Rh2NiSb3Te3 [Pmn2_1] | r2SCAN | net magnetic moment: 0.00 μB per formula unit
PbInBaH [P3m1] | r2SCAN | net magnetic moment: 0.00 μB per formula unit
Hf2CBi [R-3m] | r2SCAN | net magnetic moment: 0.00 μB per formula unit
TlMn3(CO3)4 [R32] | r2SCAN+U | net magnetic moment: 14.0 μB per formula unit